Simulation summary

formula, space group, theory, result
InGeTe3, P-31m, optB88-vdW, unit cell volume 327.6 Å³; number of atoms in the cell 10
Ni3Fe2Mn, Amm2, MEAM (force field), conventional cell volume (Z = 2) 138.6 Å³; volume per atom 11.55 Å³